Computed values

| Crystal | Space group | Case | Theory | Remark | Result | measured |
|---|---|---|---|---|---|---|
| intermetallic YScMg6 | P4/mmm, #123 | - | r²SCAN | - | energy above the hull (EAH) 17 meV/atom; cohesive energy 2.35 eV atom⁻¹; density of states at the Fermi level 0.82 per eV per atom; bare Sommerfeld coefficient 15.52 mJ/(mol K²); volumetric mass density 2.41 g/cm3 | - |
| Se2S | P21, #4 | - | r2SCAN+rVV10 | - | phonon entropy at 50 K 20.7 J/(mol K); phonon entropy at 100 K 47.7 J/(mol K); phonon entropy at 200 K 87.3 J/(mol K); phonon entropy at 298 K 114.3 J/(mol K); phonon entropy at 600 K 164.4 J/(mol K); phonon entropy at 1000 K 202.2 J/(mol K) | - |
| Ta4Rh | I4/m | - | PBEsol+DMFT | - | Sommerfeld parameter γ 8.530 mJ/(mol K²) | - |
| intermetallic NdMgSn | I4/mmm, #139 | - | r²SCAN | 4f levels left out | energy above the hull (EAH) 0.0 meV/atom; density of states at the Fermi level 0.39 per eV per atom; bare Sommerfeld coefficient 2.76 mJ/(mol K²); volumetric mass density 5.81 g/cm3; formation energy with SOC -0.703 eV atom⁻¹ | - |
| TiZnAl | P63/mmc | -2% uniaxial strain along [1-100] | PBEsol+DMFT | - | Sommerfeld parameter γ 4.263 mJ/(mol K²) | - |
| (10-11)-oriented intermetallic Co2NiCu2 surface | R-3m, #166 | 4.3 Å thin film | PBEsol+DMFT | - | Sommerfeld parameter γ 111.65 mJ/(mol K²) | - |
| Rh2P | Fm-3m | - | r²SCAN | - | energy above the hull (EAH) 0.0 meV/atom; cohesive energy 5.60 eV atom⁻¹; density of states at the Fermi level 0.30 per eV per atom; bare Sommerfeld coefficient 2.13 mJ/(mol K²); volumetric mass density 9.42 g/cm3 | density 9.13 g/cm³ (cubic) |
| Ba2CaIn2Bi4 | C2/m | - | r2SCAN+rVV10 | - | energy above the hull (EAH) 0.0 meV/atom; cohesive energy 3.25 eV atom⁻¹; density of states at the Fermi level 0.20 per eV per atom; bare Sommerfeld coefficient 4.32 mJ/(mol K²); volumetric mass density 7.33 g/cm3; formation energy with SOC -0.778 eV atom⁻¹ | - |
| Zr2V2CN3 | Cmmm, #65 | - | PBEsol+DMFT | - | Sommerfeld parameter γ 17.176 mJ/(mol K²) | - |
| terbium tungsten boride (TbWB4) | Pbam, #55 | - | r²SCAN | - | heat capacity Cv at 50 K 12.6 J/(mol K); heat capacity Cv at 100 K 35.4 J/(mol K); heat capacity Cv at 200 K 71.4 J/(mol K); heat capacity Cv at 298 K 98.4 J/(mol K); heat capacity Cv at 600 K 132.0 J/(mol K); heat capacity Cv at 1000 K 142.8 J/(mol K) | - |
| Ge2S5 | P-1, #2 | - | r2SCAN+rVV10 | - | phonon entropy at 50 K 25.9 J/(mol K); phonon entropy at 100 K 69.3 J/(mol K); phonon entropy at 200 K 144.9 J/(mol K); phonon entropy at 298 K 202.3 J/(mol K); phonon entropy at 600 K 315.0 J/(mol K); phonon entropy at 1000 K 402.5 J/(mol K) | - |
| intermetallic Ni2IrZn8 | C2/m, #12 | - | r²SCAN | - | energy above the hull (EAH) 32 meV/atom; cohesive energy 2.77 eV atom⁻¹; density of states at the Fermi level 0.27 per eV per atom; bare Sommerfeld coefficient 7.0 mJ/(mol K²); volumetric mass density 9.70 g/cm3; formation energy with SOC -0.200 eV atom⁻¹ | - |
| AsSe | Pmma, #51 | - | r2SCAN+rVV10 | - | energy above the hull (EAH) 105 meV/atom; cohesive energy 2.89 eV atom⁻¹; density of states at the Fermi level 0.10 per eV per atom; bare Sommerfeld coefficient 0.48 mJ/(mol K²); volumetric mass density 4.34 g/cm3 | AsSe (monoclinic, P21/c): density 4.811 g/cm³ |
| BaRh(PO4)2 | C2/m, #12 | - | r²SCAN | - | energy above the hull (EAH) 18 meV/atom; cohesive energy 5.36 eV atom⁻¹; density of states at the Fermi level 0.22 per eV per atom; bare Sommerfeld coefficient 6.4 mJ/(mol K²); volumetric mass density 4.40 g/cm3 | - |
| intermetallic YPd4CuZn2 | R-3m, #166 | - | r²SCAN | - | energy above the hull (EAH) 94 meV/atom; cohesive energy 3.98 eV atom⁻¹; density of states at the Fermi level 0.42 per eV per atom; bare Sommerfeld coefficient 7.92 mJ/(mol K²); volumetric mass density 9.27 g/cm3 | - |
| Ag7ZnGa2Sn2 | Cmmm | - | r²SCAN | - | energy above the hull (EAH) 101 meV/atom; cohesive energy 2.73 eV atom⁻¹; density of states at the Fermi level 0.33 per eV per atom; bare Sommerfeld coefficient 9.4 mJ/(mol K²); volumetric mass density 8.86 g/cm3; formation energy with SOC 0.080 eV atom⁻¹ | - |